Computed values

Crystal, Space group, System, Theory, Remark, Result
huntite-type HoAl3B4O12, -, aluminum-on-holmium antisite, r2SCAN with HSE06 band edges, -, zero phonon line (hole capture at charge -1) 6.09 eV; relaxation energy (hole capture at charge -1) 1.86 eV; mean phonon energy (hole capture at charge -1) 64 meV; lower bound on the Huang Rhys factor (hole capture at charge -1) 28.8; classical barrier to nonradiative capture (hole capture at charge -1) 2.42 eV; emission peak if radiative (hole capture at charge -1) 4.24 eV
ordered Sc0.5Al0.5N, "Pmc2_1, No. 26", aluminum vacancy defect, r2SCAN with HSE06 band edges, -, zero phonon line (electron capture at charge -2) 2.25 eV; relaxation energy (electron capture at charge -2) 0.77 eV; mean phonon energy (electron capture at charge -2) 63 meV; lower bound on the Huang Rhys factor (electron capture at charge -2) 12.1; classical barrier to nonradiative capture (electron capture at charge -2) 0.71 eV; emission peak if radiative (electron capture at charge -2) 1.48 eV
olivine-type Mg2SiS4, Pnma, Si vacancy, r2SCAN with HSE06 band edges, further charges may be stable, zero phonon line (electron capture at charge +1) 2.41 eV; relaxation energy (electron capture at charge +1) 0.90 eV; mean phonon energy (electron capture at charge +1) 32 meV; lower bound on the Huang Rhys factor (electron capture at charge +1) 27.9; classical barrier to nonradiative capture (electron capture at charge +1) 0.63 eV; emission peak if radiative (electron capture at charge +1) 1.51 eV
ordered Ga0.75Al0.25N, "Pm, No. 6", "nitrogen vacancy defect, position 1a, x/a = 0.88, y/b = 0, z/c = 0.67", r2SCAN with HSE06 band edges, further charges may be stable, zero phonon line (hole capture at charge 0) 3.20 eV; relaxation energy (hole capture at charge 0) 0.69 eV; mean phonon energy (hole capture at charge 0) 50 meV; lower bound on the Huang Rhys factor (hole capture at charge 0) 13.9; classical barrier to nonradiative capture (hole capture at charge 0) 2.31 eV; emission peak if radiative (hole capture at charge 0) 2.52 eV
ordered Mg0.5Zn0.5S, "Pmc2_1, No. 26", interstitial sulfur, r2SCAN with HSE06 band edges, -, zero phonon line (hole capture at charge -2) 2.85 eV; relaxation energy (hole capture at charge -2) 1.11 eV; emission peak if radiative (hole capture at charge -2) 1.74 eV; emission width at 300 K (hole capture at charge -2) 0.57 eV
CaMg3C4O12, "R32, No. 155", interstitial oxygen, r2SCAN with HSE06 band edges, further charges may be stable, zero phonon line (electron capture at charge -1) 3.78 eV; mean phonon energy (electron capture at charge -1) 95 meV
Bi2O6Se, "Ccce, No. 68", interstitial bismuth, r2SCAN with HSE06 band edges, -, zero phonon line (hole capture at charge +1) 2.39 eV; relaxation energy (hole capture at charge +1) 0.71 eV; mean phonon energy (hole capture at charge +1) 39 meV; classical barrier to nonradiative capture (hole capture at charge +1) 0.99 eV; emission peak if radiative (hole capture at charge +1) 1.68 eV; emission width at 300 K (hole capture at charge +1) 0.49 eV
2H-WSe2, "P6_3/mmc, No. 194", gallium at the tungsten position, r2SCAN+rVV10 with HSE06 band edges, further charges may be stable, zero phonon line (electron capture at charge 0) 0.93 eV; relaxation energy (electron capture at charge 0) 0.08 eV; mean phonon energy (electron capture at charge 0) 19 meV; lower bound on the Huang Rhys factor (electron capture at charge 0) 4.4; classical barrier to nonradiative capture (electron capture at charge 0) 2.17 eV; emission peak if radiative (electron capture at charge 0) 0.85 eV